| Formula | Space group | System | Functional | Remark | Result |
|---|---|---|---|---|---|
| Cmc21 Si2N2O(110) on R3m InGaZnO4(11-20) | - | - | r²SCAN+rVV10 with HSE06 band edges | - | valence band offset (Si2N2O relative to InGaZnO4) 0.808 eV; conduction band offset (Si2N2O relative to InGaZnO4) 4.47 eV |
| BaDyCo4O7 | Cmc21 | - | r²SCAN+U shifted to the HSE06 gap | 4f levels left out | calculated absorption threshold measured from the band-gap energy 0.04 eV; E_onset (direct absorption, α = 10/μm) 2.48 eV; α_dir(589 nm) 0.00 per μm; photovoltaic efficiency limit of a 0.5 μm film from direct optical transitions 17.4 % |
| antimony selenide | R-3c | n-type conduction | r²SCAN + SOC | The undoped crystal's own electrons and holes change the coefficient by 10 μV/K or more up to 10¹⁹ per cm³ at 300 K, up to 10²⁰ at 600 K and up to 10²⁰ at 900 K, and the second set's often at heavier doping and lower temperature too. Those values hang on the gap, and on giving electrons and holes the same relaxation time. r2SCAN usually makes a gap too narrow. HSE06 gives these bands a gap of 0.30 eV | 900 K Seebeck coefficient when doped to 1e+18 carriers per cubic centimeter -38 μV/K; 900 K Seebeck coefficient when doped to 1e+19 carriers per cubic centimeter -63 μV/K; 900 K Seebeck coefficient when doped to 1e+20 carriers per cubic centimeter -195 μV/K; 900 K Seebeck coefficient when doped to 1e+21 carriers per cubic centimeter -110 μV/K |
| Ce2GeCl2 | P-3m1 | - | HSE06+D3(BJ) | - | maximum local spin moment 0.979 μB |
| EuFeO3 (100) surface | Pnma | 8.0 Å film | DFT (PBEsol) | not the ground state | average nearest-neighbour interatomic distance 1.947 Å; slab thickness between the outermost nuclei 7.290 Å; shortest interatomic distance d_min 1.765 Å |
| Y5PtCu4 | P4/mmm | - | DFT (r2SCAN) | - | ε″ (interband, 3 eV) 6.2; ε″ (interband, 5 eV) 10 |
| Lu2Ti4O11 | C2/c | oxygen-site nitrogen, site 4e at 0 0.68 0.25, in the growth that favours it most | r²SCAN with HSE06 band edges | further charges may be stable | formation energy ΔEf with the Fermi level at the center of the bandgap 1.83 eV |
| Cu2BeSnSe4 | I-4 | N on Se's site, in the growth that favours it most | r²SCAN with HSE06 band edges | - | E_form at the VBM (q = 0) 2.82 eV; E_form at the VBM (q = -1) 2.88 eV |
| Ni14AlAs | P4/mmm | - | DFT (r2SCAN) | - | per-atom electron population of the occupied Ni(3d) states 8.8; Ni 3d-band center vs. EF (occupied states) -2.28 eV; per-atom electron population of the occupied Al(3p) states 2.5; Al 3p-band center vs. EF (occupied states) -4.44 eV; per-atom electron population of the occupied As(4s) states 1.7; As 4s-band center vs. EF (occupied states) -12.72 eV |
| ordered CaZnGe0.5Si0.5 | P-6m2 | - | DFT (r2SCAN) | - | ε″ (interband, 3 eV) 10; ε″ (interband, 5 eV) 7.8 |
| ordered Cd0.25Hg0.25Zn0.5Se | I-4 | - | PET-OMAD-S (machine-learned potential) | without LO-TO splitting | ω_max(Γ) 217 cm-1 |
| Y2Au3Si | Pmm2 | - | DFT (r2SCAN) | - | enthalpy of formation -0.9 eV/atom |
| Sr3Ni2P3 | Cmcm | - | DFT (r2SCAN) | - | reflection dip wavelength λ_dip 560 nm; R at the reflectance dip 37 % |
| TaVCo2Sn2 | Pm | - | DFT (r2SCAN) | - | me* (DOS) 0.72 m_e; Nc at 300 K 1.5e+19 per cm³; gap to the next-higher conduction band 0.05 eV; effective hole mass 1.6 m_e; hole DOS effective mass 2.8 m_e; Nv at 300 K 1.2e+20 per cm³ |
| Zr4BN | Imma | - | DFT (r2SCAN) | - | energy below which phonons contribute half of the electrical resistivity at 77 K 18 meV |
| Mo2Ta2C3 | C2/m | - | PET-OMat-S (machine-learned potential) | - | lowest q = 0 optical phonon frequency ν_opt (minus sign if imaginary) 125.9 cm-1 |
| Rb2NaAlF6 | P-3m1 | - | hybrid DFT (HSE06) | - | calculated lowest direct bandgap 8.129 eV |
| CdZn3Se4 | Amm2 | Zn vacancy, site 2a at 0 0 0.5, in the growth that favours it most | r²SCAN+rVV10 with HSE06 band edges | further charges may be stable | formation energy ΔEf with the Fermi level at the center of the bandgap 1.07 eV |
| BaGd2Se4 | Pnma | - | r²SCAN+rVV10 | - | mean Bader effective charge QB of Ba 1.46 e; mean Bader effective charge QB of Gd 1.87 e; mean Bader effective charge QB of Se -1.30 e |
| Zr8Ta3SbO26 | C2 | - | DFT (r2SCAN) | - | D_calc 7.32 g/cm³; signed distance to the hull of all other phases (positive above) 3 meV per atom; cohesive energy (E_coh) 7.19 eV/atom |
| Ag3Sb11 | Cm | - | DFT (PBEsol) | - | enthalpy of formation 0.2 eV/atom |
| AgMn(SO4)2 | C2/m | - | r²SCAN+U shifted to the HSE06 gap | - | long-wavelength index of refraction 2.00; ε_inf 4.02; refractive index at a wavelength of 589 nm 2.95; optical birefringence (λ → ∞) 0.258; birefringence at 589 nm 1.801; E_onset (direct absorption, α = 1/μm) 1.84 eV |
| ZrIn3 | I4/mmm | - | DFT (r2SCAN) | metallic, and in good metals electrons carry most of the heat | K/G 1.69; longitudinal sound velocity 4.30 km s⁻¹; transverse acoustic velocity 2.47 km s⁻¹; mean acoustic wave velocity 2.74 km s⁻¹; Debye temperature θD 290 K; glass limit of κ_lat 0.65 W/(m·K) |
| Cr2GaN MAX phase | - | double counting: following, bands: r2scan, kelvin: 600 | r²SCAN+DMFT at 600 K | - | minimum of the magnetic-ion character at the VBM and at the CBM (DMFT, 0 if gapless or if the gap is set by a wide band) 0.00 % |
| KCeVO5 | C2/c | - | DFT (r2SCAN) | - | per-atom electron population of the occupied K(3p) states 6.0; VBM-referenced center of mass of the occupied K 3p partial DOS -11.19 eV; per-atom electron population of the occupied Ce(5d) states 1.4; VBM-referenced center of mass of the occupied Ce 5d partial DOS -2.60 eV; per-atom electron population of the occupied Ce(4f) states 0.9; VBM-referenced center of mass of the occupied Ce 4f partial DOS -1.13 eV |
| LaSc2O2N | P-3m1 | - | DFT (r2SCAN) | - | CIE L* 82; a* value -3; b* 43; chroma C* 43 |
| CsCaErBr6 | P312 | - | r²SCAN+rVV10 | - | me* (DOS) 6.6 m_e; Nc at 300 K 4.3e+20 per cm³; gap to the next-higher conduction band 0.00 eV; effective hole mass 5.4 m_e; hole DOS effective mass 11 m_e; Nv at 300 K 9.7e+20 per cm³ |
| F-43m InSb(111)A on Fm-3m HfO2(111) | - | - | r²SCAN+rVV10 | - | work per unit area to separate the interface into two free surfaces 0.42 J/m²; shortest interatomic distance across the interface 2.39 Å |
| Pb2CdI6 | P-31m | - | r²SCAN+rVV10 | - | Pb phonon band center 60 cm-1; Cd phonon band center 74 cm-1; I phonon band center 72 cm-1 |
| Tl3UNp2S6 | C2/m | - | r²SCAN+rVV10 | - | local magnetic moment on U 2.48 μB; local magnetic moment on Np 3.66 μB |
| a-Hf16.67Si16.67O66.67 (at.%) | - | platinum in an interstitial position, mean over sites | hybrid DFT (HSE06) | this method failed its lab check; a learned potential made the glass | effective correlation energy U for charge state +2 2.13 eV; effective correlation energy U for charge state +1 0.04 eV; effective correlation energy U for charge state 0 2.08 eV |
| AuPS4 | P-1 | - | HSE06 + SOC | - | intrinsic Seebeck coefficient at 900 K with DOS scattering -112 μV/K |